hybrid DFT (HSE06) run on Co2B (space group I4/mcm) finished: magnetic moment = 2.99 μB per formula unit